BaYCuS3 (barium yttrium copper sulfide) (No. 63); r2SCAN + SOC; intrinsic carrier density at 900 K: 1.8e+16 cm^-3
Al2GeTe (No. 122); HSE06 + SOC; intrinsic carrier density at 900 K: 8.7e+15 cm^-3
Bi2Cu2O2SeS (No. 99); r2SCAN + SOC (remark: The undoped crystal's own electrons and holes change the coefficient by 10 μV/K or more up to 10¹⁸ per cm³ at 300 K, up to 10¹⁹ at 600 K and up to 10²⁰ at 900 K, and the second set's often at heavier doping and lower temperature too. Those values, of which some even have their sign reversed, hang on the gap, and on giving electrons and holes the same relaxation time. r2SCAN usually makes a gap too narrow. HSE06 gives these bands a gap of 0.82 eV); intrinsic carrier density at 300 K: 4.5e+16 cm^-3; intrinsic carrier density at 600 K: 3.7e+18 cm^-3; intrinsic carrier density at 900 K: 2.3e+19 cm^-3
PbUO4 (lead uranium oxide) (No. 57); r2SCAN + SOC; intrinsic carrier density at 900 K: 1.1e+17 cm^-3
CuPt-ordered In0.5Ga0.5P; r2SCAN + SOC; intrinsic carrier density at 600 K: 4.7e+14 cm^-3; intrinsic carrier density at 900 K: 3.2e+16 cm^-3
rock-salt PbTe (Fm-3m); r2SCAN + SOC (remark: The undoped crystal's own electrons and holes change the coefficient by 10 μV/K or more up to 10¹⁸ per cm³ at 300 K, up to 10¹⁹ at 600 K and up to 10²⁰ at 900 K, and the second set's often at heavier doping and lower temperature too. Those values hang on the gap, and on giving electrons and holes the same relaxation time. r2SCAN usually makes a gap too narrow. HSE06 gives these bands a gap of 0.20 eV); intrinsic carrier density at 300 K: 2e+17 cm^-3; intrinsic carrier density at 600 K: 3.1e+18 cm^-3; intrinsic carrier density at 900 K: 1.4e+19 cm^-3
Mg6Bi2AsN (Fm-3m); HSE06 + SOC; intrinsic carrier density at 300 K: 6.5e+14 cm^-3; intrinsic carrier density at 600 K: 1.1e+17 cm^-3; intrinsic carrier density at 900 K: 1.2e+18 cm^-3
Li7Sn2 intermetallic (No. 65); r2SCAN + SOC (remark: The undoped crystal's own electrons and holes change the coefficient by 10 μV/K or more up to 10²⁰ per cm³ at 300 K, up to 10²¹ at 600 K and up to 10²¹ at 900 K, and the second set's often at heavier doping and lower temperature too. Those values, of which some even have their sign reversed, hang on the overlap, and on giving electrons and holes the same relaxation time. r2SCAN can close a real gap. HSE06 gives these bands no gap); intrinsic carrier density at 300 K: 1.4e+21 cm^-3; intrinsic carrier density at 600 K: 1.4e+21 cm^-3; intrinsic carrier density at 900 K: 1.5e+21 cm^-3
CuNb13O33 (copper niobium oxide) (No. 12); r2SCAN + SOC (remark: The undoped crystal's own electrons and holes change the coefficient by 10 μV/K or more up to 10¹⁹ per cm³ at 900 K, and the second set's often at heavier doping and lower temperature too. Those values, of which some even have their sign reversed, hang on the gap, and on giving electrons and holes the same relaxation time. r2SCAN usually makes a gap too narrow. HSE06 gives these bands a gap of 1.95 eV; The holes are so heavy that they may hop rather than move in bands, which the calculation assumes); intrinsic carrier density at 600 K: 1.6e+16 cm^-3; intrinsic carrier density at 900 K: 6.5e+17 cm^-3
CaMgGe (calcium magnesium germanide) (No. 189); HSE06 + SOC; intrinsic carrier density at 300 K: 1.8e+16 cm^-3; intrinsic carrier density at 600 K: 7.7e+17 cm^-3; intrinsic carrier density at 900 K: 4.6e+18 cm^-3
ordered Hg0.5Zn0.5Te (No. 115); r2SCAN + SOC (remark: The undoped crystal's own electrons and holes change the coefficient by 10 μV/K or more up to 10¹⁸ per cm³ at 600 K and up to 10¹⁹ at 900 K, and the second set's often at heavier doping and lower temperature too. Those values, of which some even have their sign reversed, hang on the gap, and on giving electrons and holes the same relaxation time. r2SCAN usually makes a gap too narrow. HSE06 gives these bands a gap of 0.67 eV); intrinsic carrier density at 300 K: 3e+15 cm^-3; intrinsic carrier density at 600 K: 2.1e+17 cm^-3; intrinsic carrier density at 900 K: 1.3e+18 cm^-3
Fe3Al2Si3 (P-1); r2SCAN + SOC (remark: The undoped crystal's own electrons and holes change the coefficient by 10 μV/K or more up to 10¹⁹ per cm³ at 600 K and up to 10²⁰ at 900 K, and the second set's often at heavier doping and lower temperature too. Those values hang on the gap, and on giving electrons and holes the same relaxation time. HSE06 gives these bands a gap of 1.00 eV); intrinsic carrier density at 300 K: 4e+16 cm^-3; intrinsic carrier density at 600 K: 8.1e+18 cm^-3; intrinsic carrier density at 900 K: 6.6e+19 cm^-3
Rb2PtC2 (P-3m1); r2SCAN + SOC (remark: The undoped crystal's own electrons and holes change the coefficient by 10 μV/K or more up to 10¹⁹ per cm³ at 900 K, and the second set's often at heavier doping and lower temperature too. Those values hang on the gap, and on giving electrons and holes the same relaxation time. r2SCAN usually makes a gap too narrow. HSE06 gives these bands a gap of 1.49 eV); intrinsic carrier density at 600 K: 2.7e+16 cm^-3; intrinsic carrier density at 900 K: 9.4e+17 cm^-3
ordered AgGa0.5Al0.5Te2 (No. 82); HSE06 + SOC; intrinsic carrier density at 900 K: 2.3e+15 cm^-3
Pt5GaP (P4/mmm); r2SCAN + SOC (remark: The undoped crystal's own electrons and holes change the coefficient by 10 μV/K or more up to 10²⁰ per cm³ at 300 K, up to 10²¹ at 600 K and up to 10²¹ at 900 K, and the second set's often at heavier doping and lower temperature too. Those values, of which some even have their sign reversed, hang on the overlap, and on giving electrons and holes the same relaxation time. r2SCAN can close a real gap. HSE06 gives these bands no gap); intrinsic carrier density at 300 K: 1.2e+21 cm^-3; intrinsic carrier density at 600 K: 1.3e+21 cm^-3; intrinsic carrier density at 900 K: 1.4e+21 cm^-3
Y2CdGe2 (yttrium cadmium germanide) (No. 127); r2SCAN + SOC (remark: The undoped crystal's own electrons and holes change the coefficient by 10 μV/K or more up to 10²¹ per cm³ at 300 K, up to 10²¹ at 600 K and up to 10²¹ at 900 K, and the second set's often at heavier doping and lower temperature too. Those values, of which some even have their sign reversed, hang on the overlap, and on giving electrons and holes the same relaxation time. r2SCAN can close a real gap. HSE06 gives these bands no gap); intrinsic carrier density at 300 K: 1.2e+21 cm^-3; intrinsic carrier density at 600 K: 1.2e+21 cm^-3; intrinsic carrier density at 900 K: 1.3e+21 cm^-3